Calculated properties

PET-MAD-S 1.6 (machine-learned potential) run on Hg4CsAs3 in P4/mmm finished: conventional cell volume (8 atoms) = 231.3 Å³
r2SCAN+D3(BJ) run on NaAuC2 in P4/mmm finished: conventional cell volume = 70.03 Å³, number of atoms in the cell = 4, volume per atom = 17.51 Å³
PET-OMat-S (machine-learned potential) run on Zr3CN in R-3 finished: conventional cell volume (hexagonal axes, 30 atoms) = 449.3 Å³
r²SCAN run on Sn3GaPt4La2 in P-4m2 finished: conventional cell volume (10 atoms) = 220.0 Å³
PBE+D3(BJ) run on Ga4TeSeS2 in P3m1 finished: conventional cell volume = 194.3 Å³, number of formula units Z = 1, volume per atom = 24.29 Å³
r2SCAN+U run on Co2Li4Na2O5 in Pmn2_1 finished: conventional cell volume = 294.3 Å³, number of formula units Z = 2
PET-MAD-S 1.6 (machine-learned potential) run on SrGeSe3 in C2/m finished: conventional cell volume (Z = 4) = 564.0 Å³
r2SCAN+D3(BJ) run on LiNaH4O2BrI in Pm finished: conventional cell volume (Z = 1) = 153.5 Å³
r²SCAN run on AuAsP2O8 in C2/m finished: conventional cell volume (Z = 2) = 328.3 Å³, volume per atom = 13.68 Å³
PBEsol run on AlHf2N3 in Immm finished: conventional cell volume = 126.5 Å³, number of atoms in the cell = 12
r²SCAN run on Ca2CuRhN2 in Pmmm finished: conventional cell volume (6 atoms) = 94.68 Å³
PBEsol run on Au5Ta in Cmmm finished: conventional cell volume = 205.4 Å³, number of formula units Z = 2
MACE-MPA-0 (machine-learned potential) run on HfAl2MgO6 in P4/mmm finished: conventional cell volume = 97.14 Å³, number of formula units Z = 1
PET-MAD-S 1.6 (machine-learned potential) run on HfZr in P-6m2 finished: conventional cell volume (2 atoms) = 46.08 Å³
r²SCAN run on orthorhombic ruthenium diboride finished: conventional cell volume (Z = 2) = 53.82 Å³
PET-OMAD-S (machine-learned potential) run on K2TlBiCl6 in Fm-3m finished: conventional cell volume = 1426 Å³, number of formula units Z = 4, volume per atom = 35.64 Å³
PBEsol run on Tl2SnMg2Te4 in C2/m finished: conventional cell volume = 573.9 Å³, number of formula units Z = 2
PBE run on PbSb2O6-type calcium metaantimonate in P-31m finished: conventional cell volume = 125.2 Å³, number of atoms in the cell = 9, volume per atom = 13.91 Å³
r²SCAN run on LaYPd2Ga2 in P-3m1 finished: conventional cell volume = 128.0 Å³, number of atoms in the cell = 6
Stillinger-Weber (force field) run on ZnHg4SeTe4 in R3m finished: conventional cell volume (hexagonal axes) = 942.0 Å³, number of atoms in the cell = 30
r²SCAN run on Cr4Mn2SeS7 in R3m finished: conventional cell volume (hexagonal axes) = 788.3 Å³, number of formula units Z = 3
LDA run on La2STeH2 in P-3m1 finished: conventional cell volume = 114.7 Å³, number of formula units Z = 1
LDA run on ZnCdO2 in Pmc2_1 finished: conventional cell volume = 107.9 Å³, number of formula units Z = 2, volume per atom = 13.49 Å³
PBE+D3(BJ) run on SnSTe in P-3m1 finished: conventional cell volume = 160.5 Å³, number of atoms in the cell = 6, volume per atom = 26.74 Å³